First-principles data

We ran r2SCAN shifted to the HSE06 gap on DyTb2K3O6 (#12) and found that its refractive index at long wavelengths is 1.81, its electronic permittivity is 3.28, its refractive index at 589 nm is 1.84, its birefringence at long wavelengths is 0.075, its birefringence at 589 nm is 0.081 and its Abbe number is 42.
When C8H12Cl2N2O2 (#2) is calculated with r2SCAN+rVV10 shifted to the HSE06 gap, the refractive index at long wavelengths is 1.67, the electronic permittivity is 2.77, the refractive index at 589 nm is 1.69, the birefringence at long wavelengths is 0.136, the birefringence at 589 nm is 0.148 and the Abbe number is 43.
We ran r2SCAN shifted to the HSE06 gap on Sr2Sc2(B2O5)(BO3)2 (P-1) and found that its refractive index at long wavelengths is 1.73, its electronic permittivity is 2.98, its refractive index at 589 nm is 1.75, its birefringence at long wavelengths is 0.085, its birefringence at 589 nm is 0.089 and its Abbe number is 58.
When Rb3CePu2S6 (C2/m) is calculated with r2SCAN+rVV10 shifted to the HSE06 gap, the refractive index at long wavelengths is 2.08, the electronic permittivity is 4.32, the refractive index at 589 nm is 2.17, the birefringence at long wavelengths is 0.177, the birefringence at 589 nm is 0.239 and the onset of direct absorption at 1 per μm is 2.55 eV.
When bismuthyl nitrate (#39) is calculated with r2SCAN+rVV10 shifted to the HSE06 gap, the refractive index at long wavelengths is 2.05, the electronic permittivity is 4.19, the refractive index at 589 nm is 2.11, the birefringence at long wavelengths is 0.137, the birefringence at 589 nm is 0.155 and the Abbe number is 24.
Experimentally, Al3Na5F14 (P4/mnc) has a refractive index of 1.33 (chiolite) and a size of the birefringence of 0.007 (chiolite, single crystal, at 589 nm). When Al3Na5F14 (#128) is calculated with r2SCAN shifted to the HSE06 gap, the refractive index at long wavelengths is 1.35, the electronic permittivity is 1.81, the refractive index at 589 nm is 1.35, the birefringence at long wavelengths is 0.003, the birefringence at 589 nm is 0.003 and the Abbe number is 130.
We ran r2SCAN shifted to the HSE06 gap on Mn2SiS4 olivine and found that its refractive index at long wavelengths is 2.40, its electronic permittivity is 5.77, its refractive index at 589 nm is 2.53, its birefringence at long wavelengths is 0.079, its birefringence at 589 nm is 0.089 and its onset of direct absorption at 1 per μm is 3.09 eV.
We ran r2SCAN+U shifted to the HSE06 gap on nickel(II) pyrovanadate (#14) and found that its refractive index at long wavelengths is 2.21, its electronic permittivity is 4.87, its refractive index at 589 nm is 2.30, its birefringence at long wavelengths is 0.090, its birefringence at 589 nm is 0.106 and its Abbe number is 18.